Calculated properties

PtLa2Si3 (space group C2, #5) by HSEsol → unit cell volume (Z = 2) 253.7 Å³
AgCa3 (space group Pm-3m, #221) by GGA-PBE → unit-cell volume (4 atoms) 129.7 Å³
Cd8Mg8Te3Se12S (space group C2, #5) by HSEsol → conventional cell volume 1775 Å³, number of formula units Z 2, volume per atom 27.74 Å³
CaAgScTe3 (space group P21/m) by r2SCAN+rVV10 → volume of the unit cell (Z = 2) 332.2 Å³
In6AuNiPt4La6 (space group P-62m, #189) by GGA-PBEsol → conventional cell volume (Z = 1) 415.9 Å³
TiSnPb2O6 (space group P4/mmm, #123) by rSCAN → volume of the conventional unit cell (10 atoms) 127.5 Å³
SrTcO3 (space group Pnma) by r2SCAN meta-GGA → conventional cell volume (Z = 4) 247.4 Å³
Mo2Zr5 (space group I4/mmm, #139) by HSE06 hybrid DFT → unit cell volume 288.8 Å³, number of atoms in the cell 14
V6NaO15 (space group Cm, #8) by PBE+U → unit cell volume 558.4 Å³, number of atoms in the cell 44
BeSO4 (space group I-4, #82) by MACE-MPA-0 (machine-learned potential) → cell volume (12 atoms) 148.5 Å³, volume per atom 12.37 Å³
MgSO (space group Imm2, #44) by MS1 → volume of the conventional unit cell (6 atoms) 88.12 Å³, volume per atom 14.69 Å³
Ag2MnSi2O6 (space group Fdd2) by PBE+U → unit cell volume (88 atoms) 1276 Å³, volume per atom 14.50 Å³
ordered In0.5Al0.5P0.5As0.5 (space group Pm, #6) by GGA-PBEsol → conventional cell volume (8 atoms) 192.7 Å³, volume per atom 24.09 Å³
ZnSr (space group Pnma, #62) by GGA-PBEsol → cell volume 241.0 Å³, number of formula units Z 4
ZrCuSn (space group P63mc) by HSE06 hybrid DFT → unit-cell volume 112.4 Å³, number of atoms in the cell 6
ordered InTe0.5Se0.25S0.25 (space group Pm, #6) by MACE-MPA-0+D3(BJ) (machine-learned potential) → unit cell volume (8 atoms) 253.5 Å³